Calculations on Ca₃AuIn₃Sn₂ [P-62m] with DFT (r2SCAN) yield an elastic modulus c11 of 91.6 GPa, an elastic modulus c12 of 35.9 GPa, an elastic modulus c13 of 27.8 GPa, an elastic modulus c33 of 98.6 GPa and an elastic modulus c44 of 37.4 GPa.
With r²SCAN with HSE06 band edges, we obtain for a vanadium-site vacancy in BiZn₂VO₆ [P-1] a charge-state transition level (2+/+) referenced to the VBM of 0.67 eV, a charge-state transition level (2+/+) under the CBM of 3.38 eV, a charge-state transition level (+/0) referenced to the VBM of 1.55 eV and a charge-state transition level (+/0) under the CBM of 2.50 eV.
With DFT (LDA), we obtain for CaCu₂O₃ [Pmmn] ((001) biaxial strain, ε = -1%) a density of states N(E) averaged over approximately EF ± 0.4 eV of 0.275 states/eV per atom.
Calculations on NaTl₂NpBr₈ [P2/m] with r²SCAN+rVV10 yield a Fermi-level density of states g(EF) in the presence of SOC of 0.46 per eV per atom.
Calculations on YIr2 on 6H-SiC(0001) with r²SCAN with HSE06 band edges (remark: this method failed its lab check) yield an electron Schottky barrier of 0.10 eV and a hole Schottky barrier of 2.81 eV.
Calculations on a La dopant on a Ba site in Ba₃CaSi₂ [Ibam] (4a position (0, 0, 0.25), optimal growth conditions for forming this defect) with r²SCAN with HSE06 band edges (remark: further charges may be stable) yield a defect formation energy at the valence band maximum (q = +1) of -0.29 eV and a defect formation energy at the valence band maximum (q = 0) of 0.05 eV.
With DFT-PBEsol, we obtain for HfZrCr₆N₈ [Fmmm] (remark: not the ground state) a density of states N(E) averaged over approximately EF ± 0.4 eV of 0.629 states/eV per atom, a spin polarisation in the vicinity of the Fermi level of 51.53 % and a largest on-site spin moment of 2.528 Bohr magnetons.
Calculations on Sr₂BiGaS₅ [Cmc2₁] (absolute temperature 600 K) with r²SCAN+rVV10 yield a κL along a of 1.5 W/(m K), a κph ∥ b of 0.65 W/(m K) and a LTC along the c-axis of 0.66 W/(m K).
With DFT (r2SCAN), we obtain for Ta₅W [C2/m] a CIE 1976 lightness of 72, a CIE a* of 3, a b* coordinate in CIELAB colour space of -2 and a C* of 3.
With DFT (r2SCAN), we obtain for PrLuO₃ [Pnma] (absolute temperature 300 K) a κL along a of 2.7 W/(m K), a κph ∥ b of 2.6 W/(m K) and a LTC along the c-axis of 2.4 W/(m K).
Calculations on RhIrIn₂ [Fm-3m] with DFT (r2SCAN) yield a N_4d(EF) of Rh in states/(eV·Rh atom) of 1.02, a N_5d(EF) of Ir in states/(eV·Ir atom) of 0.68, a N_5s(EF) of In in states/(eV·In atom) of 0.025 and a N_5p(EF) of In in states/(eV·In atom) of 0.18.
With DFT (r2SCAN), we obtain for the (11-2) surface of Co2RuBe3 [C2/m] a workfunction of 4.77 eV.